Computed values

DFT (r2SCAN) run on AgCr2Se4 (Fd-3m), at 600 K finished: phonon frequency at which cumulative κ_lat reaches 50% of the total = 33 1/cm, phonon frequency at which cumulative κ_lat reaches 90% of the total = 104 1/cm
r2SCAN+rVV10 run on interface between Ta(110) and polar orthorhombic hafnia-type ZrO₂(110) (remark: this method failed a lab check: a work of adhesion's change between two substrates) finished: work of separation = 2.37 J/m², effective work of adhesion min(W_sep, 2γ_metal) = 2.37 J/m², wetting angle = 99.8 deg
DFT (r2SCAN) run on ScMgAg2 (P4/mmm) finished: real part of the relative permittivity at 633 nm = -0.67, dielectric loss factor ε″ at 633 nm wavelength = 12
DFT (r2SCAN) run on Tb5As2O10Cl (C2/m) finished: electron effective mass m* = 1.40 m_e